r²SCAN+rVV10 predicts that C2 Ni5Ge3(100) on F-43m GaN(100) has a shortest interfacial contact distance of 1.90 Å and a dipole potential step across the interface of -2.40 eV.

r²SCAN+rVV10 gives Pd2Bi3 [R-3c] a bulk modulus K of 84 GPa.

r²SCAN gives MnPaTeS2 [P21/m] an atomic volume of 24 Å^3/atom.

HSE predicts that RbY3F10 [P63mc] has a calculated minimum direct energy gap of 9.49 eV and a calculated band gap in the presence of spin-orbit coupling of 9.49 eV.

r²SCAN gives a dilute Ho solute in HoMo15C8 [P1] an enthalpy of solution of the dopant of 0.14 eV, a dopant solution energy at the solubility limit of 1.32 eV and a volume change per dopant atom of 8.0 Å³.

r²SCAN+rVV10 gives Sr2AgAu3Bi4 [P-4m2] a CIE 1976 lightness of 76, an a* coordinate in CIELAB color space of 1, a b* of 1 and a C* value in CIELAB color space of 2.

r²SCAN predicts that SrIr2In2 [I4/mmm] (remark: metallic, and in good metals electrons carry most of the heat) has an electronic thermal conductivity from the Wiedemann–Franz law at 300 K of 42 W/m·K, a K/G of 3.16, a longitudinal speed of sound of 3.84 km/s, a transverse wave speed cT of 1.81 km/s, a Debye velocity of 2.04 km/s, a Debye temperature θD of 215 K and a κ_min of 0.52 W/m·K.

r²SCAN+U gives KAgUCl6 [P-31c] a formation energy of -1.8 eV/atom.

GGA-PBEsol gives CdP2 [Pna21] (+1.2% biaxial strain in the (001) plane) a lowest q = 0 optical phonon frequency ν_opt (minus sign if imaginary) of 56.10 1/cm.

r²SCAN predicts that Ba4AlSbO8 [Cmmm] has a vibrational free energy at 50 K of 54 meV atom⁻¹, a vibrational free energy at 100 K of 51 meV atom⁻¹, a vibrational free energy at 200 K of 39 meV atom⁻¹, a vibrational free energy at 298 K of 19 meV atom⁻¹, a vibrational free energy at 600 K of -83 meV atom⁻¹ and a vibrational free energy at 1000 K of -275 meV atom⁻¹.

r²SCAN+rVV10 with dielectric-dependent hybrid r²SCAN band edges gives I-42d ZnSnAs2(110) on P-4m2 AlInAs2(112) [zincblende (110)], fit 2 (remark: not checked against measurements) a band offset VBM(ZnSnAs2) − VBM(AlInAs2) of 0.35 eV and a band offset CBM(ZnSnAs2) − CBM(AlInAs2) of -0.62 eV.

r²SCAN gives NaCu4As2 [R-3m] an average partial charge on sodium by Bader partitioning of 0.85 e, an average partial charge on copper by Bader partitioning of 0.14 e and an average partial charge on arsenic by Bader partitioning of -0.70 e.